Simulation summary

r²SCAN+rVV10 gives CaTiSiO5 in C2/c a total moment μ_tot of 0.00 μB per formula unit.
PBE gives FeNi2Hg3 in Fd-3m (remark: another spin order may be lower) a net moment of 3.94 μB/formula unit.
HSE06 gives Hf4Ti11WO32 in P1 (remark: the magnetic order is undecided) a magnetic moment of 2.00 μB/formula unit.
r2SCAN predicts that NbTcTe in F-43m has a magnetic moment per formula unit of 0.00 μB.
revTPSS gives Nb5Ga3 in I4/mcm a total magnetic moment per formula unit of 0.00 μ_B.
r²SCAN+rVV10 predicts that K2AuP in Cmcm has a net moment of 0.00 μB/formula unit.
PBEsol gives Mn2FePb in P4/mmm (remark: another spin order may be lower) a total spin moment of 7.91 μB/formula unit.
r²SCAN+rVV10 predicts that Al3AsS3 in Pmn2_1 has a net moment of 0.00 μB/formula unit.
r²SCAN+U gives CeTiF6 in Immm a net magnetic moment of 2.0 μB per formula unit.
r2SCAN predicts that Mn3Pd2Au4 in P-1 has a total magnetic moment per formula unit of 0.00 μ_B.
PBE gives Cu2NiSe3 in P-6m2 (remark: another spin order may be lower) a total magnetic moment per formula unit of 0.62 μ_B.
r2SCAN predicts that ScAl2Si in I4/mmm has a total spin moment of 0.00 μB/formula unit.
HSE06 gives Ga7FeN in I4mm (remark: another spin order may be lower) a total magnetic moment of 3.28 μB per formula unit.
r²SCAN+rVV10 gives Sn3Ir2S3 in R-3 a magnetic moment of 0.00 μB/formula unit.
r2SCAN gives MgIrSb in F-43m a magnetic moment of 0.00 μB per formula unit.
HSE06 predicts that BaSrO2 in R-3m has a total spin moment of 0.00 μB per formula unit.